Simulation summary

At the hybrid DFT (HSE06) level, Co$_{3}$Zn in P4/mmm, no. 123 shows an average DOS within approximately ±0.2 eV of the Fermi level of 0.357 states/eV per atom, a spin polarization P close to the Fermi level of -37.31 %, a C11 of 98.00 GPa, a C12 of 230.0 GPa, a C13 of 110.1 GPa and a C33 of 193.3 GPa.
According to DFT (LDA), In$_{3}$Te$_{4}$ in R$\bar{3}$m, no. 166 has an average DOS within approximately ±0.2 eV of the Fermi level of 0.244 states/eV per atom.
According to DFT-PBEsol, BeAg2SnSe4 (beryllium silver tin selenide) in #121 (+2% biaxial strain in the (001) plane) has an average DOS within approximately ±0.2 eV of the Fermi level of 0.120 states/eV per atom, an E(ε) − E(0) of 3.317 meV per atom and an average in-plane normal stress (+ tensile, − compressive) of 1.074 GPa.
At the DFT (LDA) level, TaRu2Si in P4/mmm (on the lattice of WRu2Si) shows an average DOS within approximately ±0.2 eV of the Fermi level of 0.698 states/eV per atom and a mean Fermi velocity ⟨v$_{F}$⟩ of 5.067 10⁵ m/s.
At the DFT (LDA) level, titanium monoarsenide in P$\bar{6}$m2, no. 187 (-3% biaxial strain in the (0001) plane) shows an average DOS within approximately ±0.2 eV of the Fermi level of 1.199 states/eV per atom, a mean Fermi velocity ⟨v$_{F}$⟩ of 2.313 10⁵ m/s, a spin polarization P close to the Fermi level of -14.75 %, a maximum atom-resolved spin moment of 0.456 μB, an E(ε) − E(0) of 15.30 meV per atom and an average in-plane normal stress (+ tensile, − compressive) of -4.603 GPa.
At the hybrid DFT (HSE06) level, K2AuBr2Cl2 in Cmmm shows an average DOS within approximately ±0.2 eV of the Fermi level of 0.431 states/eV per atom.
According to r²SCAN+D3(BJ)-ATM, the (110) surface of Ti8Ta in I4/mmm (18.4 Å film) has an average DOS within approximately ±0.2 eV of the Fermi level of 1.712 states/eV per atom.
According to optB88-vdW, W4Nb3 in I4/mmm has an average DOS within approximately ±0.2 eV of the Fermi level of 0.504 states/eV per atom.
According to OFR2, SrMg$_{2}$PtCd in I4mm, no. 107 (on the lattice of SrMg2PtIn) has an average DOS within approximately ±0.2 eV of the Fermi level of 0.494 states/eV per atom.
According to vdW-DF3-opt1, niobium monoselenide in P6$_{3}$/mmc, no. 194 (on the lattice of NbS) has an average DOS within approximately ±0.2 eV of the Fermi level of 0.625 states/eV per atom and a mean Fermi velocity ⟨v$_{F}$⟩ of 5.442 10⁵ m/s.
At the BEEF-vdW level, CaZn in Cmcm shows an average DOS within approximately ±0.2 eV of the Fermi level of 0.837 states/eV per atom.
According to DFT-PBEsol, MoRu$_{5}$ in Cmmm, no. 65 (at 6 GPa) has an average DOS within approximately ±0.2 eV of the Fermi level of 1.059 states/eV per atom.
According to HSEsol, the (100) surface of BaSr4Ca8 in C2/m (18.9 Å film) has an average DOS within approximately ±0.2 eV of the Fermi level of 1.071 states/eV per atom.
At the hybrid DFT (HSE06) level, LaAg$_{2}$Al$_{2}$(1 0 0) surface in P4/nmm, no. 129 (11.0 Å film) shows an average DOS within approximately ±0.2 eV of the Fermi level of 0.556 states/eV per atom.
According to DFT (LDA), BaCu$_{2}$Al in R$\bar{3}$m, no. 166 (+1.5% uniaxial strain along [0001]) has an average DOS within approximately ±0.2 eV of the Fermi level of 0.504 states/eV per atom, a mean Fermi velocity ⟨v$_{F}$⟩ of 5.758 10⁵ m/s, an E(ε) − E(0) of 1.150 meV per atom and a uniaxial stress (tension positive) of 1.272 GPa.
At the AM05 level, CaCu in Pm-3m shows an average DOS within approximately ±0.2 eV of the Fermi level of 0.749 states/eV per atom, a mean Fermi velocity ⟨v$_{F}$⟩ of 6.033 10⁵ m/s, an isotropically averaged Drude plasma energy of 6.380 eV and an orientation-averaged ρλ product of 8.722 10⁻¹⁶ Ω m².